Calculated properties

formula & symmetry & method & calculated E$_{gap}$ [eV] \\
\hline
Ru$_4$Co$_3$NaO$_{12}$ & Im-3 & r2SCAN meta-GGA & 0.00 \\